Sc5Mg2 (space group I4/mmm); r2SCAN; reflectance (450 nm) 46 %; reflectance (550 nm) 57 %; reflectance (633 nm) 57 %; reflectance (650 nm) 57 %